{"compound": "hexagonal close-packed Lu", "method": "DFT (PBE)", "mean density of states in a window of roughly ±0.2 eV centred on E_F [states/eV per atom]": 1.721, "mean carrier speed at the Fermi energy [10⁵ m/s]": 2.966}
{"compound": "TiMo3Al2C2", "space_group": "P3m1", "method": "r2SCAN meta-GGA", "mean density of states in a window of roughly ±0.2 eV centred on E_F [states/eV per atom]": 0.356, "Hill-averaged shear modulus G_H [GPa]": 127.4, "E_Hill [GPa]": 312.4, "elastic modulus C11 [GPa]": 342.7, "elastic modulus C12 [GPa]": 86.73, "elastic modulus C13 [GPa]": 130.8}
{"compound": "W2O3S3", "space_group": "Cmmm", "method": "r2SCAN meta-GGA", "remark": "doubtful: the average over energy may be far from the value at the Fermi level itself, and can even change the other way", "mean density of states in a window of roughly ±0.2 eV centred on E_F [states/eV per atom]": 0.287}
{"compound": "B2 ScAg", "method": "PW91", "mean density of states in a window of roughly ±0.2 eV centred on E_F [states/eV per atom]": 0.827, "mean carrier speed at the Fermi energy [10⁵ m/s]": 4.420}
{"compound": "IrO2", "space_group": "P42/mnm, tetragonal", "system": "at 6 GPa", "method": "r2SCAN meta-GGA", "mean density of states in a window of roughly ±0.2 eV centred on E_F [states/eV per atom]": 0.463, "direction-averaged Drude plasma frequency [eV]": 3.978, "Drude plasma frequency for light polarized in the basal plane [eV]": 4.306, "bare c-axis plasma frequency ω_p,c [eV]": 3.226, "direction-averaged resistivity scaling figure of merit (ρ_0λ) [10⁻¹⁶ Ω m²]": 11.89, "resistivity–mean free path product in the basal plane [10⁻¹⁶ Ω m²]": 10.58}
{"compound": "TaW2", "space_group": "P-3m1", "method": "DFT (PBEsol)", "mean density of states in a window of roughly ±0.2 eV centred on E_F [states/eV per atom]": 0.425, "mean carrier speed at the Fermi energy [10⁵ m/s]": 7.730, "direction-averaged Drude plasma frequency [eV]": 7.414, "Drude plasma frequency for light polarized in the basal plane [eV]": 7.411, "bare c-axis plasma frequency ω_p,c [eV]": 7.419, "direction-averaged resistivity scaling figure of merit (ρ_0λ) [10⁻¹⁶ Ω m²]": 8.558}
{"compound": "Cu3Sn", "space_group": "P63/mmc, hexagonal", "method": "DFT-LDA", "mean density of states in a window of roughly ±0.2 eV centred on E_F [states/eV per atom]": 0.248}
{"compound": "Ti3MoCN", "space_group": "Imm2, orthorhombic", "method": "DFT (PBEsol)", "mean density of states in a window of roughly ±0.2 eV centred on E_F [states/eV per atom]": 0.481}